Simulation summary

Calculations on an ultrathin sheet of monoclinic HfZrS2Te2 (P2/m) (2L) with r²SCAN+D3(BJ)-ATM yield a cleavage energy E_cl of 0.29 J/m2.
Calculations on SbN2SeS (C2/m) with HSE12s yield an electronic density of states near the Fermi level (within about 0.4 eV) of 0.299 states/eV per atom.